compound  space group  method  me* [m_e]
RhTeBr  R3m  GGA-PBEsol  0.65